First-principles data

When TiZnBi$_2$O$_6$ in P1 is calculated with r²SCAN+D4, the decomposition energy (negative if stable) is 102 meV/atom.

We ran r2SCAN on PtPrSi in P6$_3$/mmc (remark: with spin-orbit coupling) and found that its decomposition energy (negative if stable) is 32 meV/atom.